molybdenum platinum germanide MoPt2Ge3 (space group Pmc21, no. 26) by r2SCAN -> ΔE_hull 0.0 meV per atom, cohesion energy 5.15 eV per atom, N(E_F) 0.21 per eV per atom, Sommerfeld parameter γ from the bare DOS at E_F 3.06 mJ/(mol K²), density ρ 12.23 g/cc, formation enthalpy with spin-orbit coupling -0.360 eV per atom
nickel iron iridium oxide NiFeIrO6 (space group P-31c, no. 163) by r²SCAN+U -> ΔE_hull 139 meV per atom, N(E_F) 0.36 per eV per atom, Sommerfeld parameter γ from the bare DOS at E_F 7.65 mJ/(mol K²), density ρ 7.17 g/cc, formation enthalpy with spin-orbit coupling -1.020 eV per atom
Tl3Se2S (space group Immm, no. 71) by r²SCAN+rVV10 -> ΔE_hull 30 meV per atom, cohesion energy 2.92 eV per atom, N(E_F) 0.38 per eV per atom, Sommerfeld parameter γ from the bare DOS at E_F 5.34 mJ/(mol K²), density ρ 8.60 g/cc, formation enthalpy with spin-orbit coupling -0.284 eV per atom
silver tin selenide AgSn4Se8 (space group R-3m, no. 166) by r²SCAN+rVV10 -> ΔE_hull 2 meV per atom, cohesion energy 3.39 eV per atom, N(E_F) 0.15 per eV per atom, Sommerfeld parameter γ from the bare DOS at E_F 4.7 mJ/(mol K²), density ρ 5.98 g/cc, formation enthalpy with spin-orbit coupling -0.409 eV per atom